Computed values

Cd2SnGeAs4 (C2) by PBEsol => cell volume V 422.6 Å³, number of formula units Z 2
rhombohedral Re5Os2B4 (R3m) by r2SCAN => cell volume V (hexagonal axes, 33 atoms) 382.5 Å³
monoclinic SnSi9 (Cm) by SCAN => cell volume V 424.3 Å³, number of atoms in the cell 20, volume per atom 21.22 Å³
trigonal Na2BaS2 (P-3m1) by PET-MAD-S 1.6 (machine-learned potential) => cell volume V (Z = 1) 134.2 Å³
CrB (Cmcm) by HSE06+D3 => cell volume V (Z = 4) 64.56 Å³
cubic Y3TiO (Pm-3m) by PBEsol => cell volume V 105.0 Å³, number of formula units Z 1
triclinic LaB2O4Cl (P-1) by r2SCAN => cell volume V 216.5 Å³, number of atoms in the cell 16
rutile SnO2 (P42/mnm) by PBEsol => cell volume V (Z = 2) 72.69 Å³
hexagonal LuAuGe (P63mc) by PBEsol => cell volume V (6 atoms) 116.7 Å³, volume per atom 19.45 Å³
Ti2NbC3 (Immm) by PBEsol => cell volume V (Z = 2) 123.5 Å³, volume per atom 10.29 Å³
tetragonal Li6Ta4Mn5H30 (I-4) by r2SCAN => cell volume V 589.5 Å³, number of atoms in the cell 90
monoclinic La5Ga4 (C2/m) by r2SCAN => cell volume V (Z = 2) 515.0 Å³
rhombohedral LiCa4In3 (R32) by r2SCAN => cell volume V (hexagonal axes) 678.5 Å³, number of formula units Z 3
tetragonal MnO(SO4) (P4/n) by r2SCAN+U => cell volume V 141.0 Å³, number of formula units Z 2, volume per atom 10.07 Å³
trigonal Zr2SSe3 (P-3m1) by BEEF-vdW => cell volume V (12 atoms) 325.8 Å³
CaCu4P2 (P42/mnm) by r2SCAN+rVV10 => cell volume V 196.1 Å³, number of formula units Z 2, volume per atom 14.01 Å³